DFT results

r²SCAN+U gives SrMnTeO6 (space group P312) a formation energy of -2.06 eV/atom. r²SCAN+rVV10 gives InOSr3 (space group C2/c, #15) a formation energy of -1.38 eV/atom. r²SCAN predicts that AuBO2 (space group R-3c) has a formation energy of -1.45 eV/atom. r²SCAN predicts that V6WRe (space group P4/mmm) has a formation energy of -0.18 eV/atom. optPBE-vdW predicts that CuSeTe (space group P213, #198) has a formation energy of -0.04 eV/atom. RPA@r²SCAN predicts that RhPt3 (space group Pm-3m) has a formation energy of -0.02 eV/atom. GGA-PBEsol predicts that MoO5P (space group C2/c, #15) has a formation energy of -2.14 eV/atom. r²SCAN predicts that Cu2AgIn (space group Imm2) has a formation energy of 0.04 eV/atom. r²SCAN gives Ag6Cd5La (space group I41/a, #88) a formation energy of -0.15 eV/atom. r²SCAN+U predicts that CsCuF4 (space group C2/c, #15) has a formation energy of -2.13 eV/atom. r²SCAN+U+rVV10 predicts that Br8Fe2Na (space group P-1, #2) has a formation energy of -0.72 eV/atom. r²SCAN+rVV10 gives Cl2Hg2P (space group C2/m, #12) (remark: doubtful: it includes the strain energy of another functional's geometry) a formation energy of -0.60 eV/atom. r²SCAN+rVV10 predicts that CeSe4Tl5 (space group C2/m, #12) has a formation energy of -0.87 eV/atom. WC gives BrCl5Cs2Ni (space group I4mm, #107) (remark: doubtful: it includes the strain energy of another functional's geometry) a formation energy of -1.23 eV/atom. MACE-MPA-0 (machine-learned potential) gives CSeTiZr (space group P-6m2, #187) a formation energy of -1.10 eV/atom. r²SCAN gives Al8Mg15Ni7O15 (space group P4/mmm, #123) a formation energy of -2.16 eV/atom. r²SCAN+U gives lithium nickel phosphate (space group Imma, #74) a formation energy of -2.21 eV/atom. r²SCAN+rVV10 predicts that In2MgO6Si (space group R-3, #148) has a formation energy of -2.42 eV/atom. r²SCAN predicts that LiPt7 (space group Fm-3m) has a formation energy of -0.27 eV/atom. r²SCAN+rVV10 gives ordered Ba0.5Sr0.5O (space group P-3m1, #164) (remark: doubtful: it includes the strain energy of another functional's geometry) a formation energy of -2.91 eV/atom. r²SCAN predicts that CuLuS2 (space group Pnma, #62) has a formation energy of -1.55 eV/atom. MS-PBEl predicts that CuO4Sr2 (space group I4/mmm, #139) has a formation energy of -1.77 eV/atom. r²SCAN predicts that HfSSi (space group P4/nmm, #129) has a formation energy of -1.26 eV/atom. HSE gives β-AuTi3 (space group Pm-3n, #223) a formation energy of -0.35 eV/atom.